Calculated properties

DFT-PBEsol gives Ca2Pt2Ga [Immm, no. 71] a volume of 20.7 Å³/atom.
DFT-r2SCAN predicts that Ca6AgAuSn4 [I4/mmm, no. 139] has a volume of 26.6 Å³/atom.
DFT-r2SCAN predicts that CaIr3Sn7 [R-3c, no. 167] has a volume of 21.4 Å³/atom.
DFT-r2SCAN predicts that Hf4C3As [P6_3/mmc, no. 194] has a volume of 14.1 Å³/atom.